DFT results

formula & space group & theory & result \\
\hline
BaS2O6 & R3 & HSE06+D3(BJ) & unit cell volume (hexagonal axes) 524.6 Å³; number of formula units Z 3 \\
alpha-quartz silicon(IV) oxide & P3_221, No. 154 & rSCAN & unit cell volume (Z = 3) 113.3 Å³ \\